Simulation summary

triclinic AsTeSe₂ [P1] was studied in vdW-DF3-opt2, where its M_tot equals 0.00 μB per formula unit.

Within PW91, triclinic La₂NiSiO₆ [P1̄] (remark: another spin order may be lower) is found to have a M_tot per f.u. of 2.0 μB.

hexagonal AlVN₂H [P6̄m2] was studied in GGA-PBEsol (remark: another spin order may be lower), where its magnetic moment equals 0.68 μB/formula unit.

Rb2FeTiO4 [Fddd] was studied in r2SCAN+U (remark: the magnetic order is undecided), where its total magnetic moment equals 0.00 μB per formula unit.

Within rev-vdW-DF2, rhombohedral hafnium chloronitride (HfNCl) [R3̄m] is found to have a total spin moment of 0.00 μB/formula unit.

Within GGA-PBEsol, trigonal Co₃Cu₄Ga [P3m1] (remark: another spin order may be lower) is found to have a net magnetic moment of 4.76 μB/formula unit.

PBr3 [Pnma] was studied in PBE+D3, where its net moment equals 0.00 μB/formula unit.

Within GGA-PBEsol, hexagonal Ag₂Cr₃Se₆Te [P6̄2m] (remark: another spin order may be lower) is found to have a magnetic moment of 1.81 μB/formula unit.

Within r2SCAN+rVV10, Cs2AuInI6 [I4/mmm] is found to have a total magnetic moment per formula unit of 0.00 μB.

cubic Pd₆AuBi [Fm3̄m] was studied in r2SCAN+rVV10, where its total magnetic moment equals 0.00 μB/formula unit.

Within r²SCAN, monoclinic CdZn₃O₄ [P2₁] is found to have a magnetic moment of 0.00 μB per formula unit.

Within PBE+U, trigonal CrAl₂F₉ [P3̄m1] (remark: other calculations of this phase find no net moment) is found to have a total magnetic moment of 3.0 μB/formula unit.

trigonal Na₃Ti₁₄N₁₈ [P3̄1m] was studied in r²SCAN, where its magnetic moment per formula unit equals 0.00 μB.

orthorhombic HfPoSe [Pnma] was studied in r²SCAN, where its net magnetic moment equals 0.00 μB per formula unit.

orthorhombic NpPu₂N₃ [Immm] was studied in r²SCAN, where its magnetic moment equals 0.00 μB per formula unit.

Within vdW-DF-cx, tetragonal Cr₅Ge₃ [I4/mcm] (remark: in its own antiferromagnetic order) is found to have a total magnetic moment of 0.00 μB per formula unit.